DFT results

We ran PBEsol on a (100) slab of Co<sub>2</sub>Cu<sub>5</sub> (C2/m) (8.2 Å film) and found that its mean distance to the nearest neighbour is 2.404 Å, its distance between the film's outermost nuclei is 7.484 Å and its shortest distance between two atoms is 2.295 Å. When a film, in (100) orientation, of TaNb<sub>2</sub>W<sub>2</sub>Mo (about 10 Å thick (on the ordered crystal's own axes), with Co for the outermost Mo) is calculated with PBEsol, the mean distance to the nearest neighbour is 2.642 Å, the height between the outermost atoms is 7.852 Å and the distance from a replaced site to the nearest atom of the rest of the film is 2.497 Å. We ran HSE06 on BaMg<sub>2</sub>P<sub>2</sub>O<sub>8</sub> (P-3) (-3% biaxial strain in the (0001) plane, other dimensions held) and found that its mean distance to the nearest neighbour is 1.662 Å, its shortest distance from O to its first shell of neighbours is 1.502 Å and its longest distance from O to its first shell of neighbours is 1.531 Å. We ran r²SCAN on LuScAs2O8 (I-4m2) (+1.5% shear strain between [001] and [100]) and found that its mean distance to the nearest neighbour is 1.770 Å. We ran r²SCAN on Ca<sub>2</sub>Cu<sub>3</sub>Si (R-3m) (on the lattice of Ca2Ir3Si) and found that its mean distance to the nearest neighbour is 2.657 Å and its mean distance from the Cu site to its 12 nearest neighbours is 2.867 Å. We ran PBEsol on a (1 0 0)-oriented TbNi2B2C surface (I4/mmm) (7.0 Å thick) and found that its mean distance to the nearest neighbour is 1.819 Å, its distance between the film's outermost nuclei is 5.415 Å and its shortest distance between two atoms is 1.456 Å. When Ta<sub>2</sub>Cr<sub>3</sub> (I4/mmm) (on the lattice of V2Cr3) is calculated with r²SCAN, the mean distance to the nearest neighbour is 2.453 Å and the mean distance from the Ta site to its 14 nearest neighbours is 2.670 Å. When a film, in (10-10) orientation, of SnAs (about 10 Å thick, with Sb for the outermost As) is calculated with PBEsol, the mean distance to the nearest neighbour is 2.837 Å, the height between the outermost atoms is 9.722 Å and the distance from a replaced site to the nearest atom of the rest of the film is 2.994 Å. We ran PBEsol on a film, in (111) orientation, of YbSn<sub>3</sub> (about 11 Å thick, with Pb for the outermost Sn) and found that its mean distance to the nearest neighbour is 3.203 Å, its height between the outermost atoms is 8.244 Å and its distance from a replaced site to the nearest atom of the rest of the film is 3.283 Å. We ran r²SCAN on a (10-10) slab of HfCuZn (P-62m) (17.5 Å film) and found that its mean distance to the nearest neighbour is 2.565 Å, its distance between the film's outermost nuclei is 16.23 Å and its shortest distance between two atoms is 2.466 Å. We ran PBEsol on CoNiB (Aem2) (+1.5% biaxial strain in the (100) plane, other dimensions held) and found that its mean distance to the nearest neighbour is 2.116 Å, its shortest distance from B to its first shell of neighbours is 2.103 Å and its longest distance from B to its first shell of neighbours is 2.151 Å. When MgRhNi<sub>2</sub>C (P4/mmm) (on the lattice of MgCoNi2C) is calculated with r²SCAN, the mean distance to the nearest neighbour is 2.028 Å and the mean distance from the Rh site to its 2 nearest neighbours is 1.842 Å. We ran PBEsol on a film, in (010) orientation, of Nb<sub>3</sub>Mo<sub>2</sub>Ru (about 14 Å thick ({110} on the underlying cubic axes), with Pt for the outermost Ru) and found that its mean distance to the nearest neighbour is 2.704 Å, its height between the outermost atoms is 11.16 Å and its distance from a replaced site to the nearest atom of the rest of the film is 2.689 Å. We ran r²SCAN on Mg<sub>4</sub>Co<sub>8</sub>Al<sub>3</sub>Si (Pm-3m) (on the lattice of Mg4Rh8Al3Si) and found that its mean distance to the nearest neighbour is 2.564 Å and its mean distance from the Co site to its 14 nearest neighbours is 2.778 Å. When ZrSn<sub>3</sub>Se<sub>8</sub> (P-3m1) (+2.25% shear strain between [11-20] and [0001]) is calculated with HSE06+D3, the mean distance to the nearest neighbour is 2.696 Å, the shortest distance from Sn to its first shell of neighbours is 2.683 Å and the longest distance from Sn to its first shell of neighbours is 2.714 Å. When the (001) surface of LiUN2 (I41/amd) (5.5 Å film) is calculated with PBEsol, the mean distance to the nearest neighbour is 2.162 Å, the distance between the film's outermost nuclei is 2.676 Å and the shortest distance between two atoms is 2.162 Å.